Computed values

[HSE] Hg₂CdS₃ (331̄) surface in Cc, no. 9, terminated by Hg₂CdS₃ over Hg₂CdS₃, from the bulk band edges: surface ionization energy = 6.30 eV
[r²SCAN] Y₆Zn₅Ge in Cmmm, no. 65: resistivity times mean free path along worst axis = 30.6 ×10⁻¹⁶ Ω m²
[r²SCAN] 1T-PdTe₂: centre of the filled Pd d states = -3.82 eV
[r2SCAN with HSE06 band edges] alpha-B in R3̄m, no. 166, silicon at a substitutional site (SiB), site 18h at 0.14 0.86 0.14: zero phonon line (hole capture at charge 0) = 1.12 eV, relaxation energy (hole capture at charge 0) = 0.53 eV, mean phonon energy (hole capture at charge 0) = 70 meV, lower bound on the Huang Rhys factor (hole capture at charge 0) = 7.6, classical barrier to nonradiative capture (hole capture at charge 0) = 0.16 eV, emission peak if radiative (hole capture at charge 0) = 0.58 eV
[HSE] monoclinic ZrO2 in P21/c, N on O's site next to Ti on Zr's site (remark: N_O–Ti_Zr(+5) may not be converged): binding energy (positive if they attract) (N_O(+5) + Ti_Zr(0) → N_O–Ti_Zr(+5)) = 0.93 eV
[r²SCAN] RhF₄ in Fdd2, no. 43 (remark: without LO-TO splitting): highest zone-center phonon frequency = 683 cm⁻¹
[r2SCAN+rVV10] In₃Te in I4/mmm, no. 139: mean Bader basin volume (In) = 26.2 Å³, mean Bader basin volume (Te) = 35.4 Å³
[r2SCAN with spin–orbit coupling] FeRh₆Pt in P6̄m2, no. 187: magnetic anisotropy constant = 0.47 MJ/m³, magnetic anisotropy energy = 0.32 meV per magnetic atom